Simulation summary

Formula; Space group; Case; Theory; Remark; Result
V6Mo; R-3; (11-20) surface, 5.6 Å film; DFT-r2SCAN; -; density of states within about 0.2 eV of the Fermi level 1.473 states/eV per atom
ScCuIn; P-62m; -; DFT-r2SCAN; -; "quadrupole coupling size (In) 129 MHz; highest NQR line (In) 19.7 MHz"
tetragonal NaBH4; P42/nmc; substitutional Mg on the Na site; r2SCAN with HSE06 band edges; further charges may be stable; emission width at 300 K (hole capture at charge -1) 0.75 eV
MgHfSn2; R-3m; -; DFT-r2SCAN; -; "field gradient Vzz (Mg) -0.67 ×10²¹ V/m²; field gradient's asymmetry (Mg) 0.00; quadrupole coupling size (Mg) 3.23 MHz; highest NQR line (Mg) 0.969 MHz; field gradient Vzz (Hf) 9.56 ×10²¹ V/m²; field gradient's asymmetry (Hf) 0.00"
ZnFeSi4O10; P4/ncc; -; r2SCAN+U; -; "mean Bader charge (Zn) 1.42 e; mean Bader charge (Fe) 1.48 e; mean Bader charge (Si) 3.36 e; mean Bader charge (O) -1.63 e"
DyAlO3; Pnma; electrons in the conduction band; r2SCAN+SOC; -; "Seebeck coefficient at 600 K (doping 1e+18 per cm³) -690 μV/K; Seebeck coefficient at 600 K (doping 1e+19 per cm³) -492 μV/K; Seebeck coefficient at 600 K (doping 1e+20 per cm³) -295 μV/K; Seebeck coefficient at 600 K (doping 1e+21 per cm³) -118 μV/K"
SrAl6; P4/mmm; -; rMS-RPBEl; -; density of states within about 0.2 eV of the Fermi level 0.312 states/eV per atom
monoclinic ZrO2; P21/c; N on O's site next to Sc on Zr's site; DFT-HSE06; "N_O–Sc_Zr(+4) may not be converged; the host may rearrange around Sc_Zr(+1)"; binding energy (positive if they attract) (Fermi level at the host's own trapped hole's level) 0.88 eV